Computed values

- ScBa₂O₃F [I4mm], free carriers (electrons): HSE06 + SOC Seebeck coefficient at 600 K and a carrier concentration of 1e+18 cm⁻³ -507 μV K⁻¹, Seebeck coefficient at 600 K and a carrier concentration of 1e+19 cm⁻³ -311 μV K⁻¹, Seebeck coefficient at 600 K and a carrier concentration of 1e+20 cm⁻³ -133 μV K⁻¹
- IrTi₅ [C2/m]: r2SCAN density 7.374 g/cm^3, average nearest-neighbor distance ⟨dNN⟩ 2.682 Å, lattice constant a 10.12 Å, b-axis length 3.064 Å, c-axis lattice parameter 6.664 Å, lattice parameter β (conventional cell) 109.8 deg
- Sn4Ge3PbSi2 [R3m]: HSE06 calculated bandgap energy 0.00 eV
- L12 Pt₃Er: r2SCAN interband part of Im ε(ω) at a photon energy of 3 eV 20, interband part of Im ε(ω) at a photon energy of 5 eV 12
- AlCdSbTe [R3m]: PBEsol (remark: without LO-TO splitting) highest optical phonon frequency at Γ 302 cm-1
- GaCr₄Nb [F4̄3m]: r2SCAN shear modulus 96.8 GPa, modulus of elasticity in tension 254 GPa, Poisson's ratio 0.31, density 7.84 g/cm^3, hydrostatic bulk modulus 223 GPa, universal anisotropy index (5G_V/GR + KV/KR − 6) 0.07
- TiYKO₄ [Pbcm]: r2SCAN energy above the hull (EAH) 0.0 meV per atom, atomisation energy per atom 6.28 eV/atom, density 4.23 g/cm^3
- Heusler VGaFe₂: r2SCAN V/N 11.4 A^3/atom
- urea phase IV (CH₄N₂O): RS-DDH calculated lowest direct bandgap 9.079 eV
- Li₂NaSb [Fm3̄m]: r2SCAN V/N 19.7 A^3/atom
- SiS₂ (silicon disulfide) [P2₁/c], holes in the valence band: HSE06 + SOC Seebeck coefficient at 900 K and a carrier concentration of 1e+18 cm⁻³ 808 μV K⁻¹, Seebeck coefficient at 900 K and a carrier concentration of 1e+19 cm⁻³ 610 μV K⁻¹, Seebeck coefficient at 900 K and a carrier concentration of 1e+20 cm⁻³ 412 μV K⁻¹, Seebeck coefficient at 900 K and a carrier concentration of 1e+21 cm⁻³ 214 μV K⁻¹
- TiZrLi₄O₆ [C2]: r2SCAN density of states effective mass for electrons 2.6 m_0, conduction band effective density of states Nc at 300 K 1.1e+20 cm⁻³, spacing of the two lowest CBs 0.16 eV, hole effective mass mh* 2.2 m_0, mdh* 6.1 m_0, valence band effective density of states Nv at 300 K 3.8e+20 cm⁻³
- W₂SrO₆ [C2/m]: r2SCAN V/N 14.0 A^3/atom
- cubic LaSe(100) on a cubic SrS(100) substrate: r2SCAN+rVV10 with HSE06 band edges (remark: this method failed a lab check: a barrier's change between two metals on one substrate) barrier height ΦBn 0.276 eV, barrier height ΦBp 3.14 eV
- NiTiMg [P4/nmm]: r2SCAN shear modulus 43 GPa, modulus of elasticity in tension 110 GPa
- ZrHfSi₂O₈ [I4̄m2]: HSE06 calculated bandgap energy 6.62 eV
- Ca₂SrS₃ [P3̄m1]: PBEsol min. optical phonon freq. at Γ (imag. as negative) 105.8 cm-1, mean electronic dielectric constant ε∞ 5.110, αV/3 (300 K) 13.36 ×10⁻⁶ K⁻¹, linear thermal expansivity normal to the c-axis at 300 K 13.42 ×10⁻⁶ K⁻¹, linear thermal expansion coefficient parallel to the c axis at 300 K 13.24 ×10⁻⁶ K⁻¹, Gruneisen gamma at 300 K 1.445
- UK₂Br₂Cl₄ [C2/m]: r2SCAN+U formation enthalpy -2.08 eV/atom
- BiAl₂SbO₈ [Immm]: r2SCAN+D4 (remark: doubtful: it includes the strain energy of another functional's geometry) energy of mixing ΔE_mix (reference states: AlBiO₄ and AlSbO₄, both in space group Cmmm) 7.108 meV per atom
- a-As–Sb–Se (5 at.% As, 60 at.% Sb and 35 at.% Se): r2SCAN+rVV10 (remark: a learned potential made the glass; this method failed its lab check; its conductivities tend to be low) vibrational thermal conductivity at 100 K in the Allen–Feldman model 0.164 W/(m K), vibrational thermal conductivity at 150 K in the Allen–Feldman model 0.173 W/(m K), vibrational thermal conductivity at 200 K in the Allen–Feldman model 0.176 W/(m K), vibrational thermal conductivity at 250 K in the Allen–Feldman model 0.178 W/(m K), vibrational thermal conductivity at 400 K in the Allen–Feldman model 0.179 W/(m K), vibrational thermal conductivity at 500 K in the Allen–Feldman model 0.180 W/(m K)
- Cr₃Mn₅Li₃O₁₆ [Cm]: r2SCAN+U formation enthalpy -2.13 eV/atom
- HfRe [Pm-3m], on the lattice of TiRe: vdW-DF3-opt2 DOS near EF (about ±0.2 eV) 0.534 states/eV per atom, average Fermi velocity 9.202 10⁵ m/s
- NiZr₂As [Amm2]: r2SCAN unscreened intraband plasma energy 3.20 eV, minimum unscreened plasma energy over polarizations 2.53 eV, lowest volume plasmon energy Ep 17.77 eV, total solar absorptance of an opaque surface 48 %, VLT (10 nm film) 23 %, width of the energy range where the principal components of Re ε differ in sign 0.00 eV
- RhNb₁₂Ge₃ [Fm3̄], (211) slab: r2SCAN WF 3.87 eV